Computed values

Formula, Space group, Theory, Result
low tridymite (SiO2), "Cc, no. 9", PBE0, cell volume (Z = 48) 2215 Å³
CdZnTe2, "P3m1, no. 156", LDA, volume of the unit cell 121.4 Å³; number of formula units Z 1; volume per atom 30.36 Å³